Computed values

We ran DFT (r2SCAN) on Al5 Ti1 Zn2 (#12) (+1% biaxial strain in the (010) plane) and found that its longest distance from Al to its first shell of neighbours is 3.117 Å and its strain normal to the (010) plane is -0.557 %.

We ran DFT (PBEsol) on Al1 Fe14 Sn1 (#65) (-1% biaxial strain in the (010) plane) and found that its longest distance from Al to its first shell of neighbours is 2.879 Å and its strain normal to the (010) plane is 0.635 %.